Calculated properties

monoclinic Cd₃PbSe₂Te₂ (Cm, No. 8)
functional: r²SCAN
formation enthalpy: -0.57 eV per atom

cubic ZnAuPtTi (F4̄3m, No. 216)
functional: r²SCAN
⟨V_Bader⟩(Ti): 9.4 Å³
⟨V_Bader⟩(Pt): 21.3 Å³
⟨V_Bader⟩(Au): 20.2 Å³
⟨V_Bader⟩(Zn): 11.4 Å³

MgInSn2 (Cmcm)
functional: r²SCAN
electronic DOS at the Fermi energy: 0.42 per eV per atom

BaLa2ZnO5 (I4/mcm), gap: HSE06, wavelength: 589, thickness: 500
functional: r²SCAN with independent particles and HSE06's gap
variation of the optical absorption onset with polarisation: 0.16 eV
α at λ = 589 nm: 0.00 per μm
theoretical maximum solar cell efficiency for a film 500 nm thick: 0.0 %
IPA optical dielectric constant: 4.14
ν_d: 37.7

tetragonal Al₂CuAgS₄ (I4̄2m, No. 121), p-type transport
functional: r²SCAN+SOC
(S²σ/τ)_max at T = 300 K subject to abs(S) ≥ 100 μV/K: 12 ×10¹⁰ W/(m K² s)

tetragonal SnPd₃Ba₂Sb₄ (P4̄m2, No. 115)
functional: r²SCAN+rVV10
Ba 5d projected DOS at the Fermi level (states/eV per Ba atom): 0.20
Pd 4d projected DOS at the Fermi level (states/eV per Pd atom): 0.25
Sn 5s projected DOS at the Fermi level (states/eV per Sn atom): 0.12
Sn 5p projected DOS at the Fermi level (states/eV per Sn atom): 0.17
Sb 5s projected DOS at the Fermi level (states/eV per Sb atom): 0.039
Sb 5p projected DOS at the Fermi level (states/eV per Sb atom): 0.39

LaSc(BO3)2 (R-3), electrons
functional: r²SCAN+SOC
remark: The electrons are so heavy that they may hop rather than move in bands, which the calculation assumes
S at carrier concentration 1e+18 cm⁻³ and T = 300 K: -828 uV/K
S at carrier concentration 1e+19 cm⁻³ and T = 300 K: -630 uV/K
S at carrier concentration 1e+20 cm⁻³ and T = 300 K: -431 uV/K
S at carrier concentration 1e+21 cm⁻³ and T = 300 K: -232 uV/K

monoclinic PtPd₂Sc₈ (C2/m, No. 12)
functional: r²SCAN
net spin magnetisation including spin-orbit coupling: 0.88 μB per formula unit

monoclinic La₃Si₃Cl₂ (C2/m, No. 12)
functional: HSE06+SOC
thermopower S (undoped, T = 300 K): -3 uV/K
thermopower S (undoped, T = 600 K): -12 uV/K
thermopower S (undoped, T = 900 K): -22 uV/K

orthorhombic FrClO₄ (Pnma, No. 62)
functional: r²SCAN
3p orbital population per Cl atom (occupied states): 1.4
barycentre of the filled part of the Cl 3p band referenced to the valence band edge E_v: -7.02 eV
2p orbital population per O atom (occupied states): 4.7
barycentre of the filled part of the O 2p band referenced to the valence band edge E_v: -2.48 eV

rhombohedral Mo₂W₃Ta₂ (R3̄m, No. 166), -1% (0001) biaxial strain
functional: r²SCAN
computed energy gap: 0.00 eV

NbRhCuIn (F-43m), (110) surface, 6.7 Å film
functional: HISS
computed energy gap: 0.00 eV

hexagonal Ir₆Ta₇B₈ (P6/m, No. 175)
functional: r²SCAN
L*: 80
CIE a*: 3
colour coordinate b*: 5
C*: 6

pyrite-type ZnSe2 (Pa-3), holes
functional: HSE06+SOC
S at carrier concentration 1e+18 cm⁻³ and T = 900 K: 679 uV/K
S at carrier concentration 1e+19 cm⁻³ and T = 900 K: 481 uV/K
S at carrier concentration 1e+20 cm⁻³ and T = 900 K: 285 uV/K
S at carrier concentration 1e+21 cm⁻³ and T = 900 K: 108 uV/K

Heusler AlNbNi₂
functional: r²SCAN
elastic modulus c11: 242 GPa
elastic modulus c12: 178 GPa
elastic modulus c44: 93.3 GPa

hexagonal MoGe₃P₅ (P6₃/mmc, No. 194)
functional: r²SCAN
ρ: 4.18 g cm⁻³
energy relative to the most stable decomposition products: 61 meV atom⁻¹
cohesive energy (E_coh): 3.96 eV per atom

Dy2S3 (Pnma), at 600 K
functional: r²SCAN
cutoff frequency for 50% of the phonon heat transport in 100 nm grains: 58 1/cm
cutoff frequency for 90% of the phonon heat transport in 100 nm grains: 136 1/cm

BaSrTi₂O₆ (110) [perovskite (100)]/Ag₂ZnSnS₄ (001) junction
functional: r²SCAN+rVV10
work of separation W_sep: 0.86 J/m²
minimum distance across the interface d_min: 2.53 angstrom
dipole potential step across the interface: 0.16 eV

monoclinic Ti₃Rb₂O₇ (P2₁/m, No. 11)
functional: r²SCAN
4p orbital population per Rb atom (occupied states): 6.0
barycentre of the filled part of the Rb 4p band referenced to the valence band edge E_v: -9.05 eV
3d orbital population per Ti atom (occupied states): 2.0
barycentre of the filled part of the Ti 3d band referenced to the valence band edge E_v: -2.60 eV
2p orbital population per O atom (occupied states): 4.9
barycentre of the filled part of the O 2p band referenced to the valence band edge E_v: -1.82 eV

PbBi7O8Cl8 (P4mm)
functional: HSE06+D3
computed band gap including spin-orbit coupling: 0.71 eV
ρ: 7.99 g cm⁻³
energy relative to the most stable decomposition products: 39 meV atom⁻¹

monoclinic RhSrSb (P2₁/c, No. 14), (100)-oriented surface, outermost layer Sr, subsurface Sb
functional: r²SCAN+rVV10
surface energy per unit area: 0.71 J/m²

rutile-type PdF₂, neutral Pd vacancy (VPd), in the palladium-rich limit
functional: r²SCAN
defect formation energy without geometry optimisation: 3.27 eV
change in total magnetic moment: 2 Bohr magnetons

monoclinic FeCuAgO₄ (C2/m, No. 12)
functional: r²SCAN+U
⟨V_Bader⟩(Ag): 17.4 Å³
⟨V_Bader⟩(Cu): 9.6 Å³
⟨V_Bader⟩(Fe): 7.3 Å³
⟨V_Bader⟩(O): 11.9 Å³

tetragonal Ni₄Mg₃Sc (P4/mmm, No. 123)
functional: r²SCAN
unscreened Drude ħω_p: 5.08 eV
smallest principal Drude plasma energy ħω_p: 5.00 eV
first (lowest) plasmon energy: 13.84 eV
−ε_1/ε_2 at 633 nm: 0.56
percentage of solar radiation absorbed by an opaque slab: 36 %
T_vis of a 10 nm film: 38 %